First-principles data

Crystal, Symmetry, Theory, Remark, Result
trigonal Ni2CuSn2, P3m1, GGA-PBEsol, -, unit-cell volume (Z = 1) 77.54 Å³
hexagonal SrO2 (strontium peroxide), P63/mmc, r²SCAN, -, unit-cell volume 99.54 Å³; number of formula units Z 2; volume per atom 16.59 Å³
orthorhombic TmCuS2, Pnma, r²SCAN+rVV10, -, unit-cell volume 314.9 Å³; number of formula units Z 4
hexagonal Sc3Ga4Ge2, P-62m, r²SCAN, -, unit-cell volume 160.5 Å³; number of atoms in the cell 9
rhombohedral NaTmTe2, R-3m, r²SCAN, -, unit-cell volume (hexagonal axes) 370.6 Å³; number of atoms in the cell 12
monoclinic Ba2AuN2, C2/c, r²SCAN+D4, -, unit-cell volume (Z = 4) 489.1 Å³; volume per atom 24.46 Å³
HfSnS2Te2, P3m1, rVV10, -, unit-cell volume 168.7 Å³; number of atoms in the cell 6; volume per atom 28.11 Å³
LaFeNiGe2, I-4m2, r²SCAN, -, unit-cell volume (10 atoms) 178.0 Å³; volume per atom 17.80 Å³
orthorhombic CoPtMn, Imm2, GGA-PBEsol, doubtful, unit-cell volume 73.49 Å³; number of formula units Z 2; volume per atom 12.25 Å³
orthorhombic Y5Ni4, Immm, r²SCAN, -, unit-cell volume (Z = 2) 389.0 Å³; volume per atom 21.61 Å³
trigonal Ti2TcO6, P-31m, r²SCAN+U, -, unit-cell volume 186.7 Å³; number of atoms in the cell 18; volume per atom 10.37 Å³
tetragonal Li2FeGaTe4, P-4m2, r²SCAN+rVV10, -, unit-cell volume (8 atoms) 216.3 Å³
trigonal Ni2In3, P-3m1, GGA-PBEsol, -, unit-cell volume 86.67 Å³; number of atoms in the cell 5
rhombohedral RuPdO2, R-3m, GGA-PBEsol, -, unit-cell volume (hexagonal axes) 133.8 Å³; number of formula units Z 3
Ba3(PO4)2, R-3m, r²SCAN, -, "unit-cell volume (hexagonal axes, Z = 3) 574.9 Å³"
ZrNBr, Pmmn, HSE06+D3(BJ), -, unit-cell volume 123.8 Å³; number of formula units Z 2
hexagonal yttrium orthoaluminate, -, MACE-MPA-0 (machine-learned potential), -, unit-cell volume 120.7 Å³; number of formula units Z 2
cubic KNaSe, F-43m, SevenNet-0 (machine-learned potential), -, unit-cell volume 399.4 Å³; number of formula units Z 4
PbVO2(SeO3)F, Pbca, GGA-PBE, -, unit-cell volume 1105 Å³; number of formula units Z 8
rhombohedral LiH (lithium hydride), R3m, DFT-LDA, -, "unit-cell volume (hexagonal axes, Z = 6) 92.65 Å³"
orthorhombic NaInSn2, P212121, r²SCANh, -, unit-cell volume (Z = 4) 474.9 Å³; volume per atom 29.68 Å³
trigonal ScAu2AgGa2, P-3m1, GGA-PBEsol, -, unit-cell volume 103.1 Å³; number of formula units Z 1
hexagonal Zr4O2SbS, P-6m2, r²SCAN+SOC, -, unit-cell volume (Z = 1) 129.9 Å³
"triclinic Cr2F5 (chromium(II,III) fluoride)", P-1, r²SCAN+U, -, unit-cell volume 197.5 Å³; number of atoms in the cell 14
tetragonal Pb2HfSnO6, I4mm, SevenNet-0 (machine-learned potential), -, unit-cell volume 286.5 Å³; number of formula units Z 2; volume per atom 14.33 Å³
trigonal TiNb3C2P2, P3m1, r²SCAN, -, unit-cell volume 107.0 Å³; number of formula units Z 1
InAl3P2As2, P-4m2, GGA-PBEsol, -, unit-cell volume 182.4 Å³; number of formula units Z 1
rhombohedral NaBiS2 (sodium bismuth sulfide), R-3m, r²SCAN+rVV10, -, unit-cell volume (hexagonal axes) 281.8 Å³; number of atoms in the cell 12
tetragonal Mg2YCSb, P4/mmm, PET-OMAD-S (machine-learned potential), -, unit-cell volume (Z = 1) 96.36 Å³
Ba4Sn2Bi5, P2/m, GGA-PBEsol, -, unit-cell volume 401.7 Å³; number of formula units Z 1
WC-type NbN, P-6m2, GGA-PBEsol, -, unit-cell volume 21.28 Å³; number of atoms in the cell 2
orthorhombic KScZr2O6, Amm2, GGA-PBEsol, -, unit-cell volume 278.6 Å³; number of atoms in the cell 20